Simulation summary

We ran r2SCAN+D3(BJ) on an isolated sheet of β-PbO (1L) and found that its cleavage energy E_cl is 0.34 J/m^2.
When an isolated sheet of tetragonal SrFI (space group P4/nmm, no. 129) (2 ML) is calculated with PBE+D3(BJ), the cleavage energy E_cl is 0.29 J/m^2.
When a sheet of WSSe (space group P-3m1) (2 layers) is calculated with PBE+D3(BJ), the cleavage energy E_cl is 0.62 J/m^2.
When an isolated sheet of monoclinic MnNiCl2I2 (space group Cm, no. 8) (2 ML) is calculated with DFT-LDA, the cleavage energy E_cl is 0.18 J/m^2.
When a sheet of AlVSe2S2 (space group Pm) (1 layer) is calculated with PBE+D3(BJ), the cleavage energy E_cl is 0.46 J/m^2.
We ran DFT-LDA on a sheet of BP (space group P63/mmc) (1 layer) and found that its cleavage energy E_cl is 0.18 J/m^2.
We ran r2SCAN+rVV10 on an isolated sheet of hexagonal tungsten sulfide (WS2) (space group P63/mmc, no. 194) (2 ML) and found that its cleavage energy E_cl is 0.39 J/m^2.
When an isolated sheet of 3R-ZrCl2 (space group R3m, no. 160) (5 ML) is calculated with PET-OMat-S+D3(BJ) (machine-learned potential), the cleavage energy E_cl is 0.33 J/m^2.
We ran CHGNet 0.3.0+D3(BJ) (machine-learned potential) on an isolated sheet of 4H-SnS2 (2 ML) and found that its cleavage energy E_cl is 0.37 J/m^2.
When an isolated sheet of hexagonal BAs (space group P63/mmc, no. 194) (3 ML) is calculated with vdW-DF-cx, the cleavage energy E_cl is 0.40 J/m^2.
When an isolated sheet of monoclinic ordered WS0.5Se1.5 (space group C2/m, no. 12) (1L) is calculated with DFT-LDA, the cleavage energy E_cl is 0.31 J/m^2.
We ran PET-OMAD-S+D3(BJ) (machine-learned potential) on an isolated sheet of rhombohedral Sb2SeTe2 (space group R3m, no. 160) (3 ML) and found that its cleavage energy E_cl is 0.81 J/m^2.
When an isolated sheet of trigonal ordered Sn0.75Ge0.25SSe (space group P3m1, no. 156) (1L) is calculated with PET-OMat-S+D3(BJ) (machine-learned potential), the cleavage energy E_cl is 0.33 J/m^2.
When an isolated sheet of black As (1L) is calculated with r2SCAN+D3(BJ), the cleavage energy E_cl is 0.46 J/m^2.
When an isolated sheet of monoclinic ordered W0.5Mo0.5Se2 (space group Cc, no. 9) (1L) is calculated with SevenNet-l3i5+D3(BJ) (machine-learned potential), the cleavage energy E_cl is 0.56 J/m^2.
We ran PBEsol+D3(BJ) on a sheet of 6H-CdI2 (space group P3m1) (2 layers) and found that its cleavage energy E_cl is 0.38 J/m^2.
We ran optB88-vdW on a sheet of 1T-TaS2 (space group P-3m1) (2 layers) and found that its cleavage energy E_cl is 0.56 J/m^2.
When an isolated sheet of monoclinic ordered Hf0.5Ti0.5S3 (space group Pm, no. 6) (1L) is calculated with PBE+D3(BJ), the cleavage energy E_cl is 0.43 J/m^2.
When a sheet of NbSe2 (space group P63/mmc) (1 layer) is calculated with PBE+D3(BJ), the cleavage energy E_cl is 0.63 J/m^2.
We ran vdW-DF-cx on an isolated sheet of α-SnO (4 ML) and found that its cleavage energy E_cl is 0.56 J/m^2.
When an isolated sheet of hexagonal MoSeTe (space group P63mc, no. 186) (2 ML) is calculated with rev-vdW-DF2, the cleavage energy E_cl is 0.43 J/m^2.
We ran PBE+D3(BJ) on an isolated sheet of monoclinic ordered SnSe1.25S0.75 (space group Cm, no. 8) (2 ML) and found that its cleavage energy E_cl is 0.37 J/m^2.
When a sheet of Fe2P2S3Se3 (space group Cm) (1 layer) is calculated with rVV10, the cleavage energy E_cl is 0.35 J/m^2.
When a sheet of Sb2Se3 (space group Pnma) (1 layer) is calculated with MACE-MPA-0+D3(BJ) (machine-learned potential), the cleavage energy E_cl is 0.52 J/m^2.